Within HSE06 hybrid DFT, tetragonal Cs2Li2SeS in P4/nmm is found to have a M_tot per f.u. of 0.00 μB.
Within r2SCAN meta-GGA, PbTi2NbO6 in R32 (remark: another spin order may be lower) is found to have a net moment of 1.01 μB/formula unit.
ThPdIn in P-62m was studied in r2SCAN meta-GGA, where its total spin moment equals 0.00 μB/formula unit.
Within r2SCAN meta-GGA, cubic Mo3Pd2N in P4132 is found to have a net magnetisation of 0.00 μB per formula unit.
Within r2SCAN meta-GGA, tetragonal WCuSi2 in I4/mmm is found to have a total spin moment of 0.00 μB per formula unit.
Within r2SCAN meta-GGA, GdPdSn in Pnma is found to have a total magnetic moment of 0.00 μB/formula unit.
orthorhombic chromyl fluoride in Fdd2 was studied in r2SCAN+rVV10, where its total spin moment per formula unit equals 0.00 μB.
Within DFT-LDA, orthorhombic TiBr2I in Ama2 is found to have a net magnetisation of 0.00 μB per formula unit.
Within DFT (PBE), tetragonal MnFePtNi in P4mm (remark: doubtful) is found to have a net magnetic moment of 0.00 μB per formula unit.
cubic PbY16Zn7S32 in P-43m was studied in r2SCANh, where its total magnetic moment equals 0.00 μB per formula unit.
rhombohedral NaScTe2 in R-3m was studied in DFT (PBE), where its net magnetisation equals 0.00 μB per formula unit.
Within DFT (PBE), monoclinic RuCoNi in P21/m (remark: another spin order may be lower) is found to have a net magnetisation of 1.44 μB per formula unit.
tetragonal barium iron niobate in P4/mmm was studied in DFT (PBEsol) (remark: other calculations of this phase find no net moment), where its total spin moment per formula unit equals 3.93 μB.
Within r2SCAN+rVV10, tetragonal Zn3TeSe2 in I-4m2 is found to have a magnetic moment per formula unit of 0.00 μB.
Zr2InN in P63/mmc was studied in DFT (PBEsol), where its magnetic moment equals 0.00 μB per formula unit.
orthorhombic GdNi3Si2 in Imma was studied in PBE+U (remark: another spin order may be lower), where its net magnetic moment equals 7.34 μB/formula unit.
Within DFT (PBE), hexagonal Sc2H in P-6m2 is found to have a magnetic moment per formula unit of 0.00 μB.
Within r2SCAN+rVV10, tetragonal K2Au2TiTe4 in P42/mcm is found to have a total spin moment per formula unit of 0.00 μB.
monoclinic Os2Te3Se in P21 was studied in r2SCAN+rVV10, where its total spin moment per formula unit equals 0.00 μB.
tetragonal TlBCl4 in I41/a was studied in r2SCAN meta-GGA, where its total spin moment equals 0.00 μB/formula unit.
B20 cobalt monogermanide in P213 was studied in r2SCAN meta-GGA (remark: the magnetic order is undecided), where its total magnetic moment equals 0.00 μB/formula unit.
BiBr3 in P21/c was studied in r2SCAN+D4, where its magnetic moment per formula unit equals 0.00 μB.
Within r2SCAN meta-GGA, monoclinic CaFe5As3 in P21/m is found to have a total magnetic moment per formula unit of 3.62 μB.
triclinic Ta2Te2O11 in P-1 was studied in r2SCAN meta-GGA, where its magnetic moment per formula unit equals 0.00 μB.